Computed values

zinc-blende tin monocarbide (F-43m, no. 216) by SevenNet-l3i5+D3(BJ) (machine-learned potential) => unit cell volume 129.0 Å³, number of atoms in the cell 8
Tl3I2Br (P-6m2, no. 187) by MS2 => unit cell volume (Z = 1) 242.9 Å³, volume per atom 40.49 Å³
anatase-type tin(IV) oxide by rigid-ion Morse (force field) => unit cell volume 158.7 Å³, number of atoms in the cell 12
BaSrCu2 (P4/mmm, no. 123) by r2SCAN => unit cell volume 112.8 Å³, number of formula units Z 1, volume per atom 28.19 Å³
YPt2Ge (Pnma, no. 62) by r²SCAN+SOC => unit cell volume 290.6 Å³, number of atoms in the cell 16
SrFe2P2 (I4/mmm, no. 139) by PBEsol => unit cell volume 158.5 Å³, number of formula units Z 2
C6H10F6N2Si (P2/c, no. 13) by LDA => unit cell volume (50 atoms) 435.8 Å³
In2GeSiO7 (Cm) by PBEsol => unit cell volume (22 atoms) 274.5 Å³
Cs2HgPbSe4 (I-4) by PET-OMAD-S (machine-learned potential) => unit cell volume (Z = 2) 579.2 Å³
SrLaCu2Sb2 (P-3m1, no. 164) by r²SCAN+rVV10 => unit cell volume 150.6 Å³, number of atoms in the cell 6
ordered Pt2Pd2Mg0.5Cd0.5 (C2/m, no. 12) by r2SCAN => unit cell volume (20 atoms) 310.1 Å³, volume per atom 15.51 Å³
ordered Cd0.5Hg0.5Se (P-4m2, no. 115) by r2SCAN => unit cell volume (4 atoms) 117.2 Å³
ordered CoS0.5Se0.5 (P21/m, no. 11) by PBE => unit cell volume 131.9 Å³, number of atoms in the cell 8
ordered Na0.5Li0.5Ti2O4 (F-43m, no. 216) by PBE => unit cell volume 633.8 Å³, number of atoms in the cell 56
C3H12GaN (R3m, no. 160) by SevenNet-0+D3(BJ) (machine-learned potential) => unit cell volume (hexagonal axes) 467.2 Å³, number of formula units Z 3
ScGaN2 (R-3m, no. 166) by SCAN => unit cell volume (hexagonal axes) 124.5 Å³, number of formula units Z 3
CuAgCdSnS2Te2 (C2, no. 5) by LDA+U => unit cell volume 409.0 Å³, number of atoms in the cell 16
Sc2InN3 (I4/mmm, no. 139) by r2SCAN => unit cell volume 1841 Å³, number of formula units Z 26, volume per atom 11.80 Å³
Pd8In2As (P4/mmm) by r2SCAN => unit cell volume 177.2 Å³, number of formula units Z 1
SnSiS2Te2 (P21) by PET-OMat-S+D3(BJ) (machine-learned potential) => unit cell volume 362.8 Å³, number of atoms in the cell 12, volume per atom 30.23 Å³
CuTePSe (R3m, no. 160) by mBEEF => unit cell volume (hexagonal axes, 12 atoms) 289.1 Å³, volume per atom 24.09 Å³
MnNiSeTe (P3m1, no. 156) by PET-OMat-S (machine-learned potential) => unit cell volume 75.15 Å³, number of atoms in the cell 4
Cr3NiRh6 (P21/m) by r2SCAN => unit cell volume (20 atoms) 264.4 Å³, volume per atom 13.22 Å³
Na2FCl (P4/mmm) by PBEsol => unit cell volume 71.78 Å³, number of atoms in the cell 4
CaCdF4 (P4/mmm, no. 123) by LDA => unit cell volume 76.86 Å³, number of formula units Z 1
La4GaSiN (Cmcm) by r2SCAN => unit cell volume (Z = 4) 782.3 Å³
Ba6PtAu2S (R3) by r2SCAN => unit cell volume (hexagonal axes, Z = 3) 1255 Å³
ZnS2C2Te6F6 (R-3, no. 148) by r²SCAN+D3(BJ) => unit cell volume (hexagonal axes) 1150 Å³, number of atoms in the cell 51
YInMn2O7 (Imma, no. 74) by HSE06 => unit cell volume 468.3 Å³, number of formula units Z 4, volume per atom 10.64 Å³
ZnRuP2 (R3m) by PBEsol => unit cell volume (hexagonal axes, 12 atoms) 220.8 Å³, volume per atom 18.40 Å³
MgAl2S4 (Pc) by PBEsol => unit cell volume 304.2 Å³, number of formula units Z 2
Pt3Li3Sn2 (Pmm2) by PBE => unit cell volume (Z = 1) 130.1 Å³